[DFT (r2SCAN)] BaTa2O6 in C2/m, at 600 K: 50% thermal conductivity accumulation frequency = 55 cm⁻¹, 90% thermal conductivity accumulation frequency = 449 cm⁻¹
[DFT (r2SCAN)] Hf3AlN in Cmcm, at 300 K: 50% thermal conductivity accumulation frequency = 85 cm⁻¹, 90% thermal conductivity accumulation frequency = 134 cm⁻¹
[DFT (r2SCAN)] Rh3CaB2 in P6/mmm, absolute temperature 300 K: 50% thermal conductivity accumulation frequency = 126 cm⁻¹, 90% thermal conductivity accumulation frequency = 204 cm⁻¹
[r2SCAN+rVV10] orthorhombic vanadia in Pmmn, absolute temperature 300 K: 50% thermal conductivity accumulation frequency = 91 cm⁻¹, 90% thermal conductivity accumulation frequency = 368 cm⁻¹